Calculations on Fe3Pb4 [C2/m] with PET-OMat-S (machine-learned potential) yield a unit cell volume (14 atoms) of 301.4 Å³.
Calculations on Ag2Au9Zn4 [P-3m1] with r2SCAN yield a unit cell volume (15 atoms) of 263.0 Å³.
With r2SCAN, we obtain for CsAgCdTe2 [I-4m2] a unit cell volume of 344.1 Å³ and a number of formula units Z of 2.
With PBEsol, we obtain for Ga3Al2Bi3Sb2 [C2] a unit cell volume (Z = 2) of 611.4 Å³.
Calculations on CoSi [Pnma] with r2SCAN yield a unit cell volume (8 atoms) of 91.92 Å³.
With r2SCAN, we obtain for Fe5Co2 [R-3m] a unit cell volume (hexagonal axes) of 241.1 Å³ and a number of formula units Z of 3.
With r2SCAN, we obtain for CuAg3Zn2Si2S8 [P1] a unit cell volume of 320.0 Å³ and a number of formula units Z of 1.
Calculations on MnNiP [Pnma] with MACE-MPA-0 (machine-learned potential) yield a unit cell volume (Z = 4) of 136.9 Å³ and a volume per atom of 11.41 Å³.
Calculations on Sc4GaS2 [Cmcm] with r2SCAN yield a unit cell volume (28 atoms) of 548.5 Å³.
Calculations on Ba2(NO3)(OH)3 [P-62m] with HSE06 yield a unit cell volume of 160.8 Å³ and a number of atoms in the cell of 12.
With MACE-MPA-0 (machine-learned potential), we obtain for V2GaC [R3m] a unit cell volume (hexagonal axes) of 144.0 Å³ and a number of atoms in the cell of 12.
Calculations on SrZn2AsP [Pnma] with r2SCAN yield a unit cell volume (20 atoms) of 418.0 Å³ and a volume per atom of 20.90 Å³.
Calculations on Mn2CrBr6 [Pnnm] with r2SCAN+U+rVV10 yield a unit cell volume (18 atoms) of 473.6 Å³.
With HSE06, we obtain for Sc8AgAu3Hg2Al2 [Cm] a unit cell volume (32 atoms) of 645.7 Å³.
Calculations on CoAl4 [I4/mmm] with PBEsol yield a unit cell volume of 142.7 Å³ and a number of atoms in the cell of 10.
With PET-OMat-S (machine-learned potential), we obtain for Zr2AuGa3 [R-3m] a unit cell volume (hexagonal axes, 18 atoms) of 320.9 Å³ and a volume per atom of 17.83 Å³.
Calculations on Hg2STe [P3m1] with Stillinger-Weber (force field) yield a unit cell volume of 116.0 Å³ and a number of formula units Z of 1.
Calculations on PtSSe [P21/m] with r2SCAN+D3(BJ) yield a unit cell volume of 119.5 Å³, a number of atoms in the cell of 6 and a volume per atom of 19.91 Å³.
Calculations on Zr2MoC3 [P-3m1] with r2SCAN yield a unit cell volume (Z = 1) of 72.06 Å³.
With MACE-MPA-0 (machine-learned potential), we obtain for SrAu2SnSe4 [I222] (remark: doubtful: it relaxed to a cell whose proportions differ from the given one's by over 8%) a unit cell volume of 479.0 Å³ and a number of atoms in the cell of 16.
Calculations on Lu2Y2N3F3 [Pm] with PET-MAD-S 1.6 (machine-learned potential) yield a unit cell volume (10 atoms) of 144.3 Å³.
Calculations on elpasolite Cs2LiYCl6 with PBEsol yield a unit cell volume (40 atoms) of 1111 Å³.
With r2SCAN, we obtain for CaCd(CO3)2 [R-3] a unit cell volume (hexagonal axes, Z = 3) of 356.1 Å³.
Calculations on Pt9Zn2Sb [P4/mmm] with r2SCAN yield a unit cell volume of 184.3 Å³ and a number of formula units Z of 1.
With r2SCAN, we obtain for LaPd7Cu5 [Imm2] a unit cell volume of 387.9 Å³ and a number of formula units Z of 2.
With PBEsol, we obtain for M'-YTaO4 [P2/c] a unit cell volume of 145.3 Å³, a number of formula units Z of 2 and a volume per atom of 12.11 Å³.
With PET-OMAD-S+D3(BJ) (machine-learned potential), we obtain for B3 AlP a unit cell volume (8 atoms) of 159.7 Å³.
With MACE-MPA-0 (machine-learned potential), we obtain for PbScO3 [Pm-3m] a unit cell volume (Z = 1) of 70.77 Å³ and a volume per atom of 14.15 Å³.
Calculations on Ag2ZnGeTe3Se [Cm] with r2SCAN+rVV10 yield a unit cell volume of 457.0 Å³ and a number of formula units Z of 2.
Calculations on HoOCl [Pmmn] with r2SCAN+rVV10 yield a unit cell volume of 127.0 Å³ and a number of atoms in the cell of 6.
With r2SCAN, we obtain for Zr5ZnBi3 [P63/mcm] a unit cell volume of 398.2 Å³ and a number of atoms in the cell of 18.
Calculations on In2Sc3N5 [Immm] with PET-OMat-S+D3(BJ) (machine-learned potential) yield a unit cell volume of 236.4 Å³, a number of formula units Z of 2 and a volume per atom of 11.82 Å³.